First-principles data

La6In5Sn (space group #65); r2SCAN meta-GGA; nearest neighbours (La–In) 3.38 Å; nearest neighbours (La–Sn) 3.40 Å
La2ScRhPd2Sn3 (space group #38); r2SCAN meta-GGA; nearest neighbours (Rh–Sn) 2.73 Å; nearest neighbours (Pd–Sn) 2.78 Å; nearest neighbours (Sc–Rh) 2.86 Å; nearest neighbours (La–Pd) 3.08 Å
BiCmS3 (space group #62); r2SCAN meta-GGA; nearest neighbours (Bi–S) 2.64 Å; nearest neighbours (Cm–S) 2.72 Å
La2TiO5 (space group #62); r2SCAN meta-GGA; nearest neighbours (Ti–O) 1.78 Å; nearest neighbours (La–O) 2.38 Å
NaPaF6 (space group #225); r2SCAN meta-GGA; nearest neighbours (Pa–F) 2.10 Å; nearest neighbours (Na–F) 2.28 Å
Ba2SrPbS4 (space group #74); r2SCAN+rVV10; nearest neighbours (Sr–S) 3.03 Å; nearest neighbours (Pb–S) 3.04 Å; nearest neighbours (Ba–S) 3.14 Å
Sr5Si6 (space group Cmmm); r2SCAN meta-GGA; nearest neighbours (Si–Si) 2.42 Å; nearest neighbours (Sr–Si) 3.23 Å
PdCr2Ta4Se12 (space group #12); r2SCAN+rVV10; nearest neighbours (Cr–Se) 2.42 Å; nearest neighbours (Pd–Se) 2.44 Å; nearest neighbours (Ta–Se) 2.57 Å